First-principles data

- FeCo4Mn [P6/mmm]: r2SCAN meta-GGA cell volume V (6 atoms) 69.87 Å³
- orthorhombic intermetallic V<sub>5</sub>Mo<sub>3</sub> [#65]: MS0 cell volume 225.8 Å³, number of formula units Z 2
- tetragonal KCo<sub>2</sub>P<sub>2</sub> (potassium cobalt phosphide) [#139]: r2SCAN meta-GGA volume of the unit cell (10 atoms) 174.5 Å³
- tetragonal CeBiNTe<sub>2</sub> [#129]: r2SCAN meta-GGA unit cell volume 285.8 Å³, number of formula units Z 2, volume per atom 28.58 Å³
- hexagonal Na<sub>2</sub>CuNbO<sub>4</sub> (sodium copper niobium oxide) [#187]: MACE-MPA-0 (machine-learned potential) cell volume V 110.1 Å³, number of atoms in the cell 8, volume per atom 13.77 Å³
- B2 NiAl [#221]: r2SCAN meta-GGA conventional cell volume 23.42 Å³, number of atoms in the cell 2
- tetragonal Li<sub>2</sub>BaS<sub>2</sub> (lithium barium sulfide) [#139]: DFT (PBEsol) volume of the conventional unit cell (Z = 2) 195.7 Å³
- rhombohedral La<sub>8</sub>As<sub>4</sub>PSe<sub>3</sub> [#166]: r2SCAN+rVV10 unit cell volume (hexagonal axes) 1376 Å³, number of formula units Z 3
- orthorhombic LaCo<sub>2</sub>F<sub>7</sub> (lanthanum cobalt fluoride) [#62]: r2SCAN+U unit cell volume 522.8 Å³, number of atoms in the cell 40, volume per atom 13.07 Å³
- AlInN2 [P4/mmm]: PET-MAD-S 1.6 (machine-learned potential) cell volume V 42.50 Å³, number of atoms in the cell 4, volume per atom 10.63 Å³
- SmAlO3 [Pnma]: PBE0 volume of the conventional unit cell (Z = 4) 208.4 Å³
- tetragonal intermetallic HfCoGa<sub>5</sub> [#123]: r2SCAN meta-GGA unit-cell volume (Z = 1) 109.6 Å³
- tetragonal TaW<sub>2</sub>SiMo<sub>2</sub> [#139]: DFT (PBEsol) cell volume (Z = 4) 368.1 Å³
- Heusler UNi<sub>2</sub>In: r2SCAN+rVV10 unit cell volume (Z = 4) 261.5 Å³
- Ag2In2Se3S [Pm]: PET-OMat-S (machine-learned potential) volume of the unit cell 226.7 Å³, number of atoms in the cell 8
- tetragonal Ge<sub>5</sub>Sn<sub>3</sub> [#115]: r2SCAN meta-GGA unit cell volume 218.4 Å³, number of atoms in the cell 8
- tetragonal BaAu<sub>2</sub>P<sub>2</sub> (barium gold phosphide) [#139]: DFT (PBEsol) unit cell volume 204.1 Å³, number of formula units Z 2
- cubic Mg<sub>3</sub>ZnO<sub>4</sub> (magnesium zinc oxide) [#221]: MACE-MPA-0 (machine-learned potential) volume of the unit cell 78.31 Å³, number of atoms in the cell 8
- bcc Nb: DFT (PBE) cell volume V 36.10 Å³, number of atoms in the cell 2
- SmTl [Pm-3m]: DFT (PBE) unit-cell volume 57.60 Å³, number of formula units Z 1
- tetragonal intermetallic Mn<sub>3</sub>Fe<sub>2</sub>Ni<sub>5</sub> [#123]: MEAM (force field) unit cell volume (Z = 1) 116.8 Å³
- Ba2TaVO6 [I4/mmm]: PBE0 unit cell volume (20 atoms) 264.2 Å³
- KCaI3 [Cmcm]: vdW-DF-C09 volume of the unit cell 764.0 Å³, number of atoms in the cell 20, volume per atom 38.20 Å³
- orthorhombic K<sub>2</sub>NaAlAs<sub>2</sub> (potassium sodium aluminum arsenide) [#72]: r2SCAN meta-GGA unit cell volume (Z = 4) 650.8 Å³